Calculated properties

lead magnesium oxide (PbMg2O4) (No. 91) / DFT-r2SCAN / conventional cell volume (Z = 4): 341.9 Å³
zinc-blende InP (F-43m) / DFT-PBE / conventional cell volume: 211.5 Å³ / number of formula units Z: 4
Zr-Au-Ga-Sn compound ZrAuGaSn (No. 47) / DFT-r2SCAN / conventional cell volume (4 atoms): 77.08 Å³
Ti-In compound TiIn (No. 123) / MS2 / conventional cell volume: 37.20 Å³ / number of formula units Z: 1 / volume per atom: 18.60 Å³
Mo-Pt-Ni-Cu compound Mo9PtNiCu (No. 99) / DFT-PBEsol / conventional cell volume (Z = 1): 174.0 Å³
SnGeO4 (P21/c) / rigid-ion Morse (force field) / conventional cell volume: 119.9 Å³ / number of atoms in the cell: 12
NbPd6Zn (P4/mmm) / HISS / conventional cell volume (Z = 1): 118.8 Å³
hafnium tantalum tungsten carbide (Hf5Ta3W4C12) (No. 12) / DFT-r2SCAN / conventional cell volume (Z = 2): 540.0 Å³
Ge2Se3 (No. 148) / rVV10 / conventional cell volume (hexagonal axes): 744.1 Å³ / number of formula units Z: 6
Yb-Tl compound Yb2Tl (No. 62) / DFT-r2SCAN / conventional cell volume: 352.7 Å³ / number of formula units Z: 4
InBNSb (Pmm2) / DFT-PBE / conventional cell volume (Z = 1): 76.60 Å³
gamma-VH2 (Fm-3m) / DFT-PBEsol / conventional cell volume (12 atoms): 72.15 Å³
potassium scandium uranium selenide (K2ScUSe4) (No. 10) / r2SCAN+rVV10 / conventional cell volume: 224.3 Å³ / number of atoms in the cell: 8
Ga3AlPAs3 (No. 25) / DFT-r2SCAN / conventional cell volume: 177.2 Å³ / number of formula units Z: 1
Ge3Cd3STe5 (Pmmm) / MACE-MPA-0 (machine-learned potential) / conventional cell volume: 322.3 Å³ / number of atoms in the cell: 12
MgGe(OH)6 (No. 148) / HSE06+D3 / conventional cell volume (hexagonal axes, 168 atoms): 1228 Å³ / volume per atom: 7.310 Å³